Compound  Space group  Functional  Result
Ga5V2  P4/mbm, tetragonal  revTPSS  total magnetic moment per atom 0.00 μB per atom
TlCu4Mg  F-43m, cubic  r²SCAN+SOC  mean atomic volume 14.5 A^3/atom
SnAu2HgTe3S  Cm, monoclinic  r²SCAN+rVV10  mean atomic volume 29.9 A^3/atom
CuCeSbH  P3m1, trigonal  DFT-HSE06  theoretical bandgap 0.98 eV